DFT results

Compound & Symmetry & Functional & Result \\
\hline
fluorite-type SrCl2 & Fm-3m & PBE & volume of the conventional unit cell (12 atoms) 348.8 Å³ \\
Al9Co2Sr & P6/mmm & PBEsol & volume of the unit cell 206.6 Å³; number of atoms in the cell 12 \\
Al2In3As5 & R3m & r²SCAN & unit cell volume (hexagonal axes) 784.2 Å³; number of formula units Z 3; volume per atom 26.14 Å³ \\
rocksalt lithium bromide & Fm-3m & PBE & volume of the unit cell (8 atoms) 167.3 Å³ \\
Lu3Al3Ti2O12 & Ia-3d & r²SCAN & volume of the conventional unit cell (160 atoms) 1786 Å³ \\
TeSbI & P3m1 & PET-MAD-S 1.6+D3(BJ) (machine-learned potential) & unit-cell volume 108.2 Å³; number of atoms in the cell 3 \\
ZnNiHoSi2 & P4/nmm & r²SCAN & cell volume 157.5 Å³; number of formula units Z 2; volume per atom 15.75 Å³ \\
VTiO4 & I-4 & r²SCAN+U & volume of the unit cell (Z = 8) 489.1 Å³ \\
Hf3SiO & Cmcm & SevenNet-0 (machine-learned potential) & unit cell volume 320.5 Å³; number of formula units Z 4; volume per atom 16.03 Å³ \\
Ba10As2Se7 & P21/c & r²SCAN & conventional cell volume (Z = 4) 2880 Å³ \\
PdSBr & C2/m & rev-vdW-DF2 & cell volume 274.9 Å³; number of atoms in the cell 12 \\
orthorhombic beryllium silicon nitride & - & HSE06 & unit cell volume 132.5 Å³; number of atoms in the cell 16 \\
graphite (carbon) & P63/mmc & optB88-vdW & volume of the conventional unit cell (4 atoms) 34.91 Å³ \\
Zn2SnSiBiAs3 & P1 & SevenNet-l3i5 (machine-learned potential) & unit-cell volume 212.4 Å³; number of atoms in the cell 8 \\
Cu7Ag & P2/m & r²SCAN & volume of the unit cell 97.73 Å³; number of atoms in the cell 8 \\
diarsenic triselenide (As2Se3) & P21/c & PBE+D3(BJ) & unit-cell volume (Z = 4) 482.0 Å³ \\